Computed values

| Compound | Symmetry | System | Theory | Softest optical mode frequency at q = 0 (negative if unstable) [1/cm] |
|---|---|---|---|---|
| HfZr$_{2}$ intermetallic | No. 191 | (0001) plane strained biaxially by -1% | AM05 | 85.60 |